First-principles data

Crystal  Symmetry  Theory  Tuned share of exact exchange at short range [%]  Spread of the Wannier function that it's tuned on [Å²]
germanium oxide  Pbca  an optimally tuned hybrid (PBE-based)  27.4  0.81